Compound	Symmetry	Method	Result
Sc$_3$CoAl$_3$Si$_2$	P$\bar{6}$2m	PBE	unit cell volume (9 atoms) 149.2 Å³; volume per atom 16.58 Å³
BaNiZnAl$_2$	I4mm	PBEsol	unit-cell volume 202.2 Å³; number of formula units Z 2; volume per atom 20.22 Å³
GaAl$_2$As$_3$	I$\bar{4}$m2	PBEsol	conventional cell volume (12 atoms) 275.9 Å³; volume per atom 22.99 Å³
CoB$_2$O$_4$F	P3$_2$	PBE+U	unit cell volume (Z = 3) 247.9 Å³
BiSb$_2$Se$_5$	C2/m	r2SCAN+rVV10	unit-cell volume 1797 Å³; number of atoms in the cell 64; volume per atom 28.08 Å³
rock-salt PbTe	Fm-3m	PBE	conventional cell volume (Z = 4) 283.5 Å³; volume per atom 35.44 Å³
PtNi3	P2/m	PBE	unit-cell volume 49.82 Å³; number of atoms in the cell 4
NaSrAlTiO$_5$	C2	r2SCAN	cell volume 441.0 Å³; number of formula units Z 4